{"compound": "Y12Fe6Al", "space_group": "Im-3", "method": "DFT-r2SCAN", "Vzz at the Y nucleus [×10²¹ V/m²]": -5.88, "EFG asymmetry parameter η at the Y site": 0.02, "Vzz at the Fe nucleus [×10²¹ V/m²]": -5.36, "EFG asymmetry parameter η at the Fe site": 0.38, "Vzz at the Al nucleus [×10²¹ V/m²]": 0.00}
{"compound": "GaOF", "space_group": "P4₁2₁2", "method": "DFT-r2SCAN", "magnitude of the O quadrupole coupling constant [MHz]": 6.67, "frequency of the uppermost O NQR line [MHz]": 1.99, "Vzz at the F nucleus [×10²¹ V/m²]": -8.02, "EFG asymmetry parameter η at the F site": 0.56}
{"compound": "GaZrY", "space_group": "P4/nmm", "method": "DFT-r2SCAN", "net magnetic moment μ [μB/atom]": 0.04}
{"compound": "CaBa₂As₂", "space_group": "Ibam", "method": "DFT-PBEsol", "formation energy per atom [eV per atom]": -1.10}
{"compound": "WNb₂Ba₄O₁₂", "space_group": "R3m", "system": "at 300 K", "method": "DFT-r2SCAN", "lattice thermal conductivity along the a axis within a single 100 nm grain [W/(m·K)]": 2.1, "b-axis κph within one 100 nm crystallite [W/(m·K)]": 2.1, "κL along c in a single 100 nm grain [W/(m·K)]": 1.3}
{"compound": "CaCu5Al2", "space_group": "Immm", "method": "DFT-r2SCAN", "ωp [eV]": 6.28, "Fermi velocity vF (rms) [×10⁵ m/s]": 8.01, "ρλ [×10⁻¹⁶ Ω m²]": 10.4, "min. plasma freq. [eV]": 5.48, "maximum Drude plasma frequency [eV]": 6.69, "ρ × λ (best axis) [×10⁻¹⁶ Ω m²]": 8.93}
{"compound": "MgCu₂SiTe₃S", "space_group": "Cm", "system": "electrons in the conduction band", "method": "r2SCAN with spin–orbit coupling", "peak τ-scaled power factor σS²/τ at 300 K under the constraint abs(S) ≥ 100 μV K⁻¹ [×10¹⁰ W/(m K² s)]": 4.3, "peak τ-scaled power factor σS²/τ at 600 K under the constraint abs(S) ≥ 100 μV K⁻¹ [×10¹⁰ W/(m K² s)]": 23}
{"compound": "CuCoY₂Ge₄", "space_group": "Amm2", "method": "DFT-r2SCAN", "unscreened free-carrier plasma energy ħω_p [eV]": 3.72, "smallest principal Drude plasma energy ħω_p [eV]": 2.71, "lowest plasmon energy ħω_pl [eV]": 15.98, "fraction of incident sunlight absorbed by an opaque specimen [%]": 45, "light transmittance τv of a 10 nm layer [%]": 25, "bandwidth of hyperbolic dispersion [eV]": 0.00}
{"compound": "Tl₄Ir₇Pr₂₃", "space_group": "P6₃mc", "method": "DFT-r2SCAN", "remark": "4f moments left out", "net magnetic moment μ [μB/atom]": 0.00}
{"compound": "Fe₂Gd₂CP₂", "space_group": "C2/m", "method": "DFT-r2SCAN", "K0 [GPa]": 95}
{"compound": "HfCuAl5", "space_group": "P4/mmm", "system": "neutral Cu-on-Hf antisite, 28-atom cell, from the pure elements", "method": "DFT-PBEsol", "formation enthalpy [eV]": 1.58}
{"compound": "Ti4NbGa3", "space_group": "I4/mmm", "method": "r2SCAN+SOC", "remark": "doubtful: it includes the strain energy of another functional's geometry", "formation energy per atom [eV per atom]": -0.46}
{"compound": "BaLa2O4", "space_group": "Fd-3m", "system": "interstitial La, in the growth that favours it most", "method": "r2SCAN with HSE06 band edges", "remark": "further charges may be stable", "formation energy E_f of the defect with charge +3 for a Fermi level at the top of the valence band [eV]": -7.88, "formation energy E_f of the defect with charge +2 for a Fermi level at the top of the valence band [eV]": -3.84}
{"compound": "C₂₄H₂₀AsI", "space_group": "I-4", "method": "r2SCAN+rVV10", "dNN(C–H) [Å]": 1.08, "nearest-neighbour C–C distance [Å]": 1.39, "dNN(C–As) [Å]": 1.91, "dNN(H–I) [Å]": 3.42}
{"compound": "NiN2Se2", "space_group": "C2/m", "system": "electrons", "method": "HSE06 with spin–orbit coupling", "absolute Seebeck coefficient S(T = 300 K) at doping level N = 1e+18 cm⁻³ [μV K⁻¹]": -577, "absolute Seebeck coefficient S(T = 300 K) at doping level N = 1e+19 cm⁻³ [μV K⁻¹]": -483, "absolute Seebeck coefficient S(T = 300 K) at doping level N = 1e+20 cm⁻³ [μV K⁻¹]": -290, "absolute Seebeck coefficient S(T = 300 K) at doping level N = 1e+21 cm⁻³ [μV K⁻¹]": -120}
{"compound": "Co₆Ru", "space_group": "C2/m", "system": "+1% biaxial strain in the (100) plane", "method": "PBEsol+DMFT", "maximum long-time d-shell magnetic moment in the paramagnetic phase [μ_B]": 0.632, "largest instantaneous d-shell magnetic moment [μ_B]": 1.592, "quasiparticle mass renormalisation": 1.921}
{"compound": "TiCu3Au4", "space_group": "Pmma", "method": "DFT-r2SCAN", "Ti-3d N(EF) per eV per Ti atom": 1.90, "Cu-3d N(EF) per eV per Cu atom": 0.088, "Au-5d N(EF) per eV per Au atom": 0.11}
{"compound": "Rb2HgSiSe4", "space_group": "I-42m", "system": "on the lattice of K2HgSiSe4", "method": "PET-OMat-S (machine-learned potential)", "softest optical mode frequency at q = 0 (negative if unstable) [cm^-1]": 36.19}
{"compound": "FeZr₆Si₂", "space_group": "P31m", "system": "Zn_Si, 1 in 6", "method": "DFT-PBEsol", "substitution energy E_sub [eV]": 1.71}
{"compound": "ordered Cd₀.₅Zn₀.₅Se", "space_group": "R3m", "system": "Seᵢ, in the growth that favours it most", "method": "r2SCAN+rVV10 with HSE06 band edges", "formation energy ΔEf with the Fermi level at the center of the bandgap [eV]": 1.51}
{"compound": "Nb₄TiO₅", "space_group": "P4/mmm", "method": "PBEsol with the coupling to phonons", "electronic heat capacity coefficient γel [mJ/(mol K²)]": 10.98}
{"compound": "rutile titanium dioxide", "system": "F_O–Nb_Ti complex", "method": "DFT-HSE06", "remark": "sensitive to the host's soft mode", "binding energy of the complex (F_O⁺¹ + Nb_Ti⁺¹ -> (F_O–Nb_Ti)⁺², positive = bound) [eV]": -0.17, "binding energy of the complex (F_O⁰ + Nb_Ti⁺¹ -> (F_O–Nb_Ti)⁺¹, positive = bound) [eV]": -0.11, "binding energy of the complex (F_O⁰ + Nb_Ti⁰ -> (F_O–Nb_Ti)⁰, positive = bound) [eV]": -0.13}
{"compound": "Nb5Si3", "space_group": "I4/mcm", "system": "at 300 K", "method": "DFT-r2SCAN", "cubic anharmonic force as a percentage of the harmonic force at classical thermal displacements": 11, "percentage contribution of four-phonon processes to the scattering of heat-carrying phonons": 2, "wave-like tunneling share of κL in percent": 1}
{"compound": "GaCoMnNb", "space_group": "F-43m", "system": "(110) surface, 4.2 Å film", "method": "HISS", "maximum atom-resolved spin moment [μ_B]": 3.873}
{"compound": "hexagonal potassium hexafluoromanganate(IV)", "method": "r2SCAN+U", "computed minimum direct band gap [eV]": 4.08}
{"compound": "AgPt₂Zr", "space_group": "I4/mmm", "method": "DFT-r2SCAN", "optical absorption per unit volume of a small spherical particle in water between 400 and 700 nm [μm²/μm³]": 10, "optical absorption per unit volume of a small spherical particle in water between 700 and 1350 nm [μm²/μm³]": 4.2}
{"compound": "tetragonal zircon BiVO4", "space_group": "I41/amd", "system": "Bi and V on each other's sites, charge: 0", "method": "DFT-r2SCAN", "total energy change on exchanging the positions of two nearby atoms [eV]": 4.05}
{"compound": "WNb", "space_group": "Fd-3m", "method": "PET-OMat-S (machine-learned potential)", "energy relative to the Cmmm phase [meV per atom]": -15.74}
{"compound": "chalcopyrite silver indium sulfide", "space_group": "I-42d", "method": "AFQMC on cohesion (against r2SCAN)", "auxiliary-field quantum Monte Carlo correction to the cohesive energy [eV per atom]": 0.09}
{"compound": "HgCu₂SiS₄", "space_group": "Pmn2₁", "system": "Li_Hg", "method": "DFT-HSE06", "transition level ε(0/−1) measured from the VBM [eV]": 0.07, "transition level ε(0/−1) measured down from the CBM [eV]": 1.57}
{"compound": "IrAsSe", "space_group": "P2₁3", "system": "Va_Se⁰, Se-rich", "method": "DFT-r2SCAN", "formation enthalpy [eV]": 4.23}
{"compound": "NiTaP", "space_group": "Pnma", "method": "DFT-r2SCAN", "√⟨u_a²⟩ of P at 298 K [Å]": 0.059, "root mean square displacement (RMSD) of P along the crystallographic b axis at 298 K [Å]": 0.057, "P c-axis RMS displacement at 298 K [Å]": 0.065}